With DFT (r2SCAN), we obtain for V3Fe3Sn4 intermetallic (space group P-3m1) (remark: the magnetic order is undecided) a total magnetic moment of 9.89 μB per formula unit.

Calculations on PdFeOTe (space group P4/nmm) with DFT-PBEsol (remark: other calculations of this phase find no net moment) yield a total magnetic moment of 3.13 μB per formula unit.